Computed values

At the r2SCAN meta-GGA level, Mg6Cu6Zn (P6/mmm, No. 191) shows an energy of formation of -0.04 eV/atom.
At the GGA-PBEsol level, Ga2GeTe (I-42d) shows an energy of formation of -0.16 eV/atom.